Calculated properties

Within r²SCAN+rVV10, Pb$_{2}$ZrSn$_{4}$F$_{16}$ [C2/c, monoclinic] is found to have a min ω$_{opt}$(Γ) of 22 cm-1, a top of the phonon spectrum at Γ with the LO–TO correction applied of 590 cm-1 and a lowest principal value of static ε$_{r}$ of 11.97.
Sn2TeI2 [R-3m] was studied in r²SCAN+rVV10, where its min ω$_{opt}$(Γ) equals 40 cm-1, its top of the phonon spectrum at Γ with the LO–TO correction applied equals 145 cm-1 and its mean polar phonon frequency equals 41 cm-1.
NaSrSb [Pnma, orthorhombic] was studied in r²SCAN+rVV10, where its min ω$_{opt}$(Γ) equals 55 cm-1 and its top of the phonon spectrum at Γ with the LO–TO correction applied equals 200 cm-1.
Cs$_{3}$LiAg$_{2}$Te$_{3}$ [Amm2, orthorhombic] was studied in r²SCAN+rVV10, where its min ω$_{opt}$(Γ) equals 33 cm-1 and its top of the phonon spectrum at Γ with the LO–TO correction applied equals 353 cm-1.
Within r²SCAN+rVV10, NaLi(BF$_{4}$)$_{2}$ [P-4, tetragonal] is found to have a min ω$_{opt}$(Γ) of -21 cm-1 and a top of the phonon spectrum at Γ with the LO–TO correction applied of 1148 cm-1.
Tl$_{2}$Te$_{3}$ [C2/c, monoclinic] was studied in r²SCAN+rVV10, where its min ω$_{opt}$(Γ) equals 21 cm-1 and its top of the phonon spectrum at Γ with the LO–TO correction applied equals 147 cm-1.
Within r²SCAN+D4, LuOI [C2/m, monoclinic] is found to have a min ω$_{opt}$(Γ) of 20 cm-1 and a top of the phonon spectrum at Γ with the LO–TO correction applied of 563 cm-1.
HgPO2F2 [P-1, triclinic] was studied in r²SCAN+rVV10, where its min ω$_{opt}$(Γ) equals 39 cm-1 and its top of the phonon spectrum at Γ with the LO–TO correction applied equals 1296 cm-1.
Si$_{5}$B$_{2}$O$_{13}$ [P1, triclinic] was studied in r²SCAN+rVV10, where its min ω$_{opt}$(Γ) equals 79 cm-1 and its top of the phonon spectrum at Γ with the LO–TO correction applied equals 1484 cm-1.
Within r²SCAN+rVV10, Ba$_{2}$CaSb$_{2}$ [P-3m1, trigonal] is found to have a min ω$_{opt}$(Γ) of 58 cm-1, a top of the phonon spectrum at Γ with the LO–TO correction applied of 157 cm-1 and a mean polar phonon frequency of 103 cm-1.
Cs$_{2}$NiI$_{6}$ [I4/mmm, tetragonal] was studied in r²SCAN+rVV10, where its min ω$_{opt}$(Γ) equals -52 cm-1 and its top of the phonon spectrum at Γ with the LO–TO correction applied equals 247 cm-1.
Te$_{3}$SeO$_{8}$ [P2$_{1}$, monoclinic] was studied in r²SCAN+rVV10, where its min ω$_{opt}$(Γ) equals 45 cm-1, its top of the phonon spectrum at Γ with the LO–TO correction applied equals 903 cm-1 and its lowest principal value of static ε$_{r}$ equals 17.56.
Within r2SCAN, AgCl$_{2}$ [Pnnm, orthorhombic] is found to have a min ω$_{opt}$(Γ) of 39 cm-1 and a frequency of the highest optical mode at q = 0 neglecting LO–TO splitting of 256 cm-1.
Cu4HfS4 [I-42m] was studied in r²SCAN+rVV10, where its min ω$_{opt}$(Γ) equals 63 cm-1, its top of the phonon spectrum at Γ with the LO–TO correction applied equals 426 cm-1 and its polar coupling factor 1/ε(∞) − 1/ε(0) equals 0.0187.
LaTeBr [Pmmn, orthorhombic] was studied in r²SCAN+D4, where its min ω$_{opt}$(Γ) equals 27 cm-1 and its top of the phonon spectrum at Γ with the LO–TO correction applied equals 185 cm-1.
RhPS$_{4}$ [C2/m, monoclinic] was studied in r²SCAN+D4, where its min ω$_{opt}$(Γ) equals 105 cm-1 and its top of the phonon spectrum at Γ with the LO–TO correction applied equals 615 cm-1.
Tl$_{6}$TeS$_{2}$ [P31m, trigonal] was studied in r²SCAN+rVV10, where its min ω$_{opt}$(Γ) equals 24 cm-1 and its top of the phonon spectrum at Γ with the LO–TO correction applied equals 211 cm-1.
Tl$_{3}$AgTe$_{2}$ [P2$_{1}$/c, monoclinic] was studied in r²SCAN+rVV10, where its min ω$_{opt}$(Γ) equals 21 cm-1 and its top of the phonon spectrum at Γ with the LO–TO correction applied equals 128 cm-1.
PbGeS$_{2}$ [Pmc2$_{1}$, orthorhombic] was studied in r²SCAN+rVV10, where its min ω$_{opt}$(Γ) equals 31 cm-1 and its top of the phonon spectrum at Γ with the LO–TO correction applied equals 343 cm-1.
Pb$_{5}$Re$_{2}$O$_{12}$ [P-1, triclinic] was studied in r²SCAN+rVV10, where its min ω$_{opt}$(Γ) equals 14 cm-1, its top of the phonon spectrum at Γ with the LO–TO correction applied equals 1001 cm-1 and its lowest principal value of static ε$_{r}$ equals 14.63.
Within r2SCAN, CaHgSn2O6 [Pmn21] is found to have a min ω$_{opt}$(Γ) of 58 cm-1 and a frequency of the highest optical mode at q = 0 neglecting LO–TO splitting of 720 cm-1.
Within r2SCAN, filled skutterudite Fe<sub>4</sub>CeP<sub>12</sub> is found to have a min ω$_{opt}$(Γ) of 109 cm-1 and a frequency of the highest optical mode at q = 0 neglecting LO–TO splitting of 421 cm-1.
elpasolite Cs$_{2}$LiYCl$_{6}$ was studied in r²SCAN+rVV10, where its min ω$_{opt}$(Γ) equals 53 cm-1, its top of the phonon spectrum at Γ with the LO–TO correction applied equals 306 cm-1 and its mean polar phonon frequency equals 111 cm-1.
Within r²SCAN+rVV10, Mg$_{3}$P$_{2}$ [P-3m1, trigonal] is found to have a min ω$_{opt}$(Γ) of 155 cm-1 and a top of the phonon spectrum at Γ with the LO–TO correction applied of 424 cm-1.
Hf$_{2}$BCl$_{2}$ [P-3m1, trigonal] was studied in r²SCAN+rVV10, where its min ω$_{opt}$(Γ) equals 117 cm-1 and its frequency of the highest optical mode at q = 0 neglecting LO–TO splitting equals 623 cm-1.
Li$_{2}$MoOsAl$_{4}$ [P4/mmm, tetragonal] was studied in PBEsol, where its min ω$_{opt}$(Γ) equals 140 cm-1, its frequency of the highest optical mode at q = 0 neglecting LO–TO splitting equals 462 cm-1 and its r.m.s. frequency √⟨ω²⟩ of the vibrational modes equals 298 cm-1.
Cu$_{3}$VO$_{4}$ [I-42m, tetragonal] was studied in r²SCAN+rVV10, where its min ω$_{opt}$(Γ) equals -57 cm-1 and its top of the phonon spectrum at Γ with the LO–TO correction applied equals 759 cm-1.
Within r²SCAN+rVV10, Sc$_{2}$CBr$_{2}$ [R-3m, rhombohedral] is found to have a min ω$_{opt}$(Γ) of 84 cm-1, a top of the phonon spectrum at Γ with the LO–TO correction applied of 610 cm-1 and a mean polar phonon frequency of 193 cm-1.
Within r2SCAN, CaYIr$_{4}$ [F-43m, cubic] is found to have a min ω$_{opt}$(Γ) of 68 cm-1 and a frequency of the highest optical mode at q = 0 neglecting LO–TO splitting of 227 cm-1.
TlAuCl$_{4}$ [C2/c, monoclinic] was studied in r²SCAN+rVV10, where its min ω$_{opt}$(Γ) equals 29 cm-1 and its top of the phonon spectrum at Γ with the LO–TO correction applied equals 358 cm-1.
BaBiS2F [P21/m] was studied in r²SCAN+rVV10, where its min ω$_{opt}$(Γ) equals 29 cm-1, its top of the phonon spectrum at Γ with the LO–TO correction applied equals 372 cm-1 and its mean polar phonon frequency equals 97 cm-1.
Within r²SCAN+rVV10, Cs$_{2}$TeI$_{4}$ [P4/mmm, tetragonal] is found to have a min ω$_{opt}$(Γ) of 36 cm-1 and a top of the phonon spectrum at Γ with the LO–TO correction applied of 153 cm-1.